DFT results

Tb6YTe8 (Fm-3m, cubic) was studied in r2SCAN+rVV10, where its density equals 7.45 g/cm3, its formation energy ΔE_cp relative to the most competing phases equals 10 meV per atom and its DOS at the Fermi level equals 0.38 per eV per atom. Within r2SCAN+rVV10, AgSn3Se4 (Cmmm) is found to have a principal EFG component V_zz at the Ag site of -0.50 ×10²¹ V/m² and an asymmetry parameter of the electric field gradient at Ag of 0.82.